First-principles data

[MACE-MPA-0 (machine-learned potential)] Sr2NbTiO6 in #123: unit cell volume = 129.7 Å³, number of atoms in the cell = 10
[r²SCAN] AgCu2TaS4 in #111: cell volume (Z = 1) = 183.2 Å³
[HISS] Mg3Cd3S4Te2 in #156: unit cell volume (Z = 1) = 324.9 Å³
[r2SCAN+D3(BJ)] GaAlAs2 in #8: unit-cell volume = 540.3 Å³, number of formula units Z = 6, volume per atom = 22.51 Å³
[r²SCAN] Sr3HgPtO6 in #167: volume of the unit cell (hexagonal axes) = 955.7 Å³, number of formula units Z = 6, volume per atom = 14.48 Å³
[CHGNet 0.3.0 (machine-learned potential)] GaAlN2 in R3m: cell volume V (hexagonal axes, 12 atoms) = 133.9 Å³
[GGA-PBE] TaVMoP3 in #156: volume of the unit cell = 87.80 Å³, number of formula units Z = 1
[r²SCAN] ThMgHg in #189: cell volume (Z = 3) = 231.7 Å³
[r2SCAN+rVV10] V14Mo14O76Te in R3: unit cell volume (hexagonal axes) = 4394 Å³, number of atoms in the cell = 315
[r2SCAN+rVV10] Pb3TiZr2O9 in Cmmm: unit cell volume (30 atoms) = 407.5 Å³, volume per atom = 13.58 Å³
[PET-OMat-S (machine-learned potential)] ordered Zn0.5Cd0.5S0.5Se0.25Te0.25 in #42: unit cell volume (32 atoms) = 838.4 Å³
[r²SCAN] Li2CaH4 in #8: cell volume (14 atoms) = 147.4 Å³